Calculations on Sc9Ga3O2 [P-3m1] with r2SCAN yield a convex hull distance ΔE_hull of 23 meV/atom, an atomization energy per atom of 4.87 eV/atom, a DOS at the Fermi level of 0.51 per eV per atom, a band-structure Sommerfeld coefficient γ_band of 16.9 mJ/(mol K²) and a crystal density of 4.31 g/cm³.
Calculations on CuFeCr4S8 [F-43m] with r2SCAN yield a phonon entropy at 50 K of 17 J/(mol K), a phonon entropy at 100 K of 80 J/(mol K), a phonon entropy at 200 K of 227 J/(mol K), a phonon entropy at 298 K of 342 J/(mol K), a phonon entropy at 600 K of 570 J/(mol K) and a phonon entropy at 1000 K of 745 J/(mol K).